Simulation summary

ScAl2N3 [P3m1] / DFT-PBEsol / unit-cell volume (Z = 1) 70.22 Å³
C1 Fe2 Ga2 Pa1 [No. 123] / DFT-r2SCAN / cell volume (Z = 1) 84.78 Å³
Ba1 Cu1 Ni1 Si1 [No. 164] / DFT-r2SCAN / unit cell volume 163.7 Å³ / number of formula units Z 2
GdPdBi [F-43m] / DFT-PBE / unit cell volume (12 atoms) 311.5 Å³ / volume per atom 25.96 Å³